DFT results

Calculations on ordered Ba0.5Sr0.5ZnF4 [No. 82] with r²SCAN (remark: signs depend on the cell's orientation) yield a piezoelectric modulus e14 of -0.24 C m⁻², a piezoelectric modulus e15 of -0.23 C m⁻², a piezoelectric modulus e31 of -0.02 C m⁻² and a piezoelectric modulus e36 of 0.04 C m⁻².